[r2SCAN meta-GGA] ScAlN2 (Pmc21): largest coupling of a longitudinal thickness vibration = 34.1 %, largest longitudinal piezoelectric strain coefficient = 70.7 pC/N, largest longitudinal piezoelectric stress coefficient = 3.21 C/m², largest transverse coefficient e31,f of a clamped film = 4.34 C/m², largest longitudinal piezoelectric voltage coefficient = 175.2 mV m/N, largest harvesting figure e31,f²/ε = 88.8 GPa
[r2SCAN meta-GGA] Na2HgSiO4 (I-42m): largest coupling of a longitudinal thickness vibration = 3.0 %, largest longitudinal piezoelectric strain coefficient = 9.6 pC/N, largest longitudinal piezoelectric stress coefficient = 0.57 C/m², largest transverse coefficient e31,f of a clamped film = 0.74 C/m², largest longitudinal piezoelectric voltage coefficient = 112.3 mV m/N, largest harvesting figure e31,f²/ε = 7.0 GPa